First-principles data

Ba2CrNbO6 (P63/mmc) was studied in r2SCAN+U (remark: without scattering by spins), where its κ$_{L}$ along a at room temperature (BTE, r2SCAN+U) equals 5.24 W m⁻¹ K⁻¹, its b-axis κ$_{L}$ at room temperature from the phonon BTE with r2SCAN+U equals 5.24 W m⁻¹ K⁻¹, its lattice thermal conductivity along the c axis at room temperature (BTE, r2SCAN+U) equals 4.86 W m⁻¹ K⁻¹, its largest eigenvalue of κ$_{lat}$ (r2SCAN+U, phonon BTE, T = 300 K) equals 5.24 W m⁻¹ K⁻¹ and its κ$_{l}$,avg (300 K, isotopically pure, BTE, r²SCAN+U) equals 5.17 W m⁻¹ K⁻¹.